VCo₃Ni₄ [I4/mmm] was studied in r2SCAN meta-GGA, where its volume of the conventional unit cell (16 atoms) equals 173.6 Å³.

Ca3CdF8 [Cmmm] was studied in DFT (PBE), where its volume of the conventional unit cell equals 333.7 Å³, its number of formula units Z equals 2 and its volume per atom equals 13.90 Å³.

Within r2SCAN meta-GGA, CsSbF6 [R-3] is found to have a volume of the conventional unit cell (hexagonal axes, 24 atoms) of 434.2 Å³.

NbOs₂Al [Fm3̄m] was studied in DFT-LDA, where its volume of the conventional unit cell equals 233.7 Å³ and its number of formula units Z equals 4.

ZnTe was studied in DFT-LDA, where its volume of the conventional unit cell (8 atoms) equals 213.1 Å³.

Within r2SCAN meta-GGA, Ca₂La₂In₂N [I4₁/amd] is found to have a volume of the conventional unit cell of 736.4 Å³, a number of formula units Z of 4 and a volume per atom of 26.30 Å³.

Ta₄Fe₄Bi₃Sb [P4̄3m] was studied in DFT (PBEsol), where its volume of the conventional unit cell equals 213.5 Å³ and its number of formula units Z equals 1.

LaAsSb [P4/nmm] was studied in r2SCAN meta-GGA, where its volume of the conventional unit cell equals 166.1 Å³ and its number of atoms in the cell equals 6.

Within HSE06 hybrid DFT, Hg₂Zn₆SeSTe₆ [Cm] is found to have a volume of the conventional unit cell of 914.7 Å³ and a number of formula units Z of 2.

Within DFT (PBEsol), RuCo₄Ni₂ [I4mm] is found to have a volume of the conventional unit cell of 151.7 Å³, a number of atoms in the cell of 14 and a volume per atom of 10.84 Å³.

HfTiS₄ [Pc] was studied in DFT (PBE), where its volume of the conventional unit cell equals 224.6 Å³ and its number of formula units Z equals 2.

Ge₂Sb₂Te₂S₃ [P3̄m1] was studied in HSE06+D3, where its volume of the conventional unit cell equals 212.2 Å³ and its number of formula units Z equals 1.

Within r2SCAN+SOC, TaNb₂N₃ [P31m] is found to have a volume of the conventional unit cell of 156.8 Å³ and a number of atoms in the cell of 12.

tetragonal perovskite BaTiO₃ was studied in r2SCAN+rVV10, where its volume of the conventional unit cell equals 64.00 Å³ and its number of formula units Z equals 1.

Within PET-MAD-S 1.6 (machine-learned potential), Ta2NbWS8 [P2/m] is found to have a volume of the conventional unit cell (12 atoms) of 228.3 Å³.

Within PET-OMat-S (machine-learned potential), Fe₅In₂Si [Fmmm] (remark: not the ground state) is found to have a volume of the conventional unit cell of 440.8 Å³ and a number of atoms in the cell of 32.